At the DFT-r2SCAN level, Sc2Au2Zn in P4/mbm shows a states at the Fermi level of 0.80 per eV per atom.
At the HSE06 with spin–orbit coupling level, mobile electrons in ordered Sr$_{0.5}$Ca$_{0.5}$As in P$\bar{6}$2m shows a Seebeck coefficient at 300 K (doping 1e+18 per cm³) of -582 μV/K, a Seebeck coefficient at 300 K (doping 1e+19 per cm³) of -385 μV/K, a Seebeck coefficient at 300 K (doping 1e+20 per cm³) of -198 μV/K and a Seebeck coefficient at 300 K (doping 1e+21 per cm³) of -32 μV/K.
At the DFT-r2SCAN level, NaNiH$_3$ in Pm$\bar{3}$m (at 300 K) shows a median free path (heat carriers) of 49 nm, a median speed (heat carriers) of 3.2 km/s and a median lifetime (heat carriers) of 14 ps.
According to r2SCAN with spin–orbit coupling, NaCuTe in P4/nmm has a undoped conductivity over relaxation time (a, 600 K) of 9.6e-05 ×10¹⁸ per Ω m s, a undoped conductivity over relaxation time (a, 900 K) of 0.0063 ×10¹⁸ per Ω m s, a undoped conductivity over relaxation time (c, 600 K) of 7.9e-05 ×10¹⁸ per Ω m s and a undoped conductivity over relaxation time (c, 900 K) of 0.0051 ×10¹⁸ per Ω m s.
At the r2SCAN with HSE06's shift level, glassy Sb–S (57 at.% Sb and 43 at.% S) (remark: a learned potential made the glass) shows a refractive index at 1550 nm of 4.000.
According to DFT-r2SCAN, Ta$_3$SbS$_8$ in P6$_3$mc has a mean Bader basin volume (Ta) of 12.3 Å³, a mean Bader basin volume (Sb) of 20.0 Å³ and a mean Bader basin volume (S) of 26.6 Å³.
According to r2SCAN+rVV10, Y$_5$SnS$_5$ in C2/m has a shear modulus of 45.5 GPa, a Young's modulus of 112 GPa, a Poisson ratio of 0.23, a density of 4.42 g/cm³, a hydrostatic bulk modulus of 69.2 GPa and a universal anisotropy index of 0.82.
At the DFT-r2SCAN level, Zr3Co2Pd in P4/mmm shows a permittivity at 633 nm (ε1) of 1.1 and a permittivity at 633 nm (ε2) of 17.
According to r2SCAN+rVV10 with HSE06 band edges, YVO$_4$(100) contacted by TaSi$_2$(10$\bar{1}$0) (remark: this method failed a lab check: a barrier's change between two metals on one substrate) has an electron barrier of 0.36 eV and a hole barrier of 4.10 eV.
At the DFT-r2SCAN level, BaSr$_2$Y$_6$O$_{12}$ in P$\bar{6}$ (at 300 K) shows a frequency below which heat is carried (50%) of 68 cm-1 and a frequency below which heat is carried (90%) of 207 cm-1.
At the r2SCAN with HSE06 band edges level, a B-for-C substitution (B$_\text{C}$) in 8H-carborundum (site 2b at 1/3 2/3 0.22, in the growth that favours it most) shows a formation energy with Fermi level in mid gap of 1.61 eV.
At the PBEsol+DMFT at 600 K with a fixed double counting, paramagnetic level, TiZn$_2$In in P4/mmm shows a paramagnet's gap by DMFT of 0.0 eV, a mass enhancement by DMFT of 1.25, an electronic heat capacity coefficient γ by DMFT, per formula unit of 5.3 mJ/(mol K²), an instantaneous local moment by DMFT of 1.754 μB and a lasting local moment by DMFT of 0.24 μB.
According to DFT-HSE06, a random alloy of Zn0.5Mn0.5V2O4 in I41/a has a calculated band gap of 2.59 eV.
According to DFT-PBEsol, Sc$_4$NS$_3$ in Cmmm has a phonon-limited resistivity at 300 K of 29.7 μΩ cm.
At the DFT-r2SCAN level, Ta$_3$Si in Pnma shows a states at the Fermi level per eV per atom of its element (Ta 5d) of 0.44 and a states at the Fermi level per eV per atom of its element (Si 3p) of 0.052.
According to r2SCAN with HSE06 band edges, Si on B's site in B2CS in I-42d (in the growth that favours it most) has a formation energy with Fermi level in mid gap of 2.19 eV.
According to DFT-HSE06, BaBiPO$_6$ in P312 has a calculated band gap of 3.11 eV.
At the r2SCAN, harmonic level, Ho4PdZn3 in P4/mmm shows a top of the phonon spectrum by r2SCAN of 150 cm⁻¹, a lowest phonon among the waves that double the cell (negative if imaginary) by r2SCAN of 23 cm⁻¹, a ratio of the lowest phonon gap's upper edge to its lower (1 if there is no gap) by r2SCAN of 1, a root-mean-square displacement of Zn along one axis at 0 K by r2SCAN of 0.0507 Å, a mean frequency of Zn's vibrations by r2SCAN of 113 cm⁻¹ and a mean force constant of Zn by r2SCAN of 53 N/m.
At the DFT-r2SCAN level, Ba$_2$Mg$_6$Zn in C2/m shows a permittivity at 633 nm (ε1) of -12 and a permittivity at 633 nm (ε2) of 14.
According to DFT-r2SCAN, AuSb2As in R-3m has a states at the Fermi level per eV per atom of its element (Au 5d) of 0.10, a states at the Fermi level per eV per atom of its element (Sb 5s) of 0.038, a states at the Fermi level per eV per atom of its element (Sb 5p) of 0.53, a states at the Fermi level per eV per atom of its element (As 4s) of 0.054 and a states at the Fermi level per eV per atom of its element (As 4p) of 0.28.
At the r2SCAN+rVV10 level, CsRb$_2$CuO$_2$ in I4/mmm shows a formation energy of -1.15 eV per atom.
According to r2SCAN+rVV10, K2Ta3Cl9 in C2/m has a density of 4.51 g/cm³.
At the r2SCAN+U level, Cs$_2$CuF$_4$ in Cmce shows a volume of 19.4 Å³ per atom.
At the DFT (LDA) level, Al$_2$NP in P3m1 (at 1.5 GPa) shows a volume of 14.5 Å³ per atom.